crystal & symmetry & method & result \\
\hline
monoclinic C8H7NO3S & P21/m & r2SCAN+rVV10 shifted to the HSE06 gap & refractive index at 589 nm (along b) 1.56; refractive index at 589 nm (at 25° from a) 1.90; refractive index at 589 nm (at 12° from c) 1.92 \\
SrRh2Al10 & Cmcm & DFT (r2SCAN) & resistivity times mean free path along worst axis 39.9 ×10⁻¹⁶ Ω m² \\
monoclinic Cs2Tl3Bi & C2/c & DFT (r2SCAN) & states at Fermi level with spin-orbit coupling 0.38 per eV per atom \\
CsIO3 & R3m & DFT (r2SCAN) & largest Pockels coefficient 4.65 pm/V; largest n3r 25.8 pm/V; largest n3r over the permittivity along the field 4.19 pm/V \\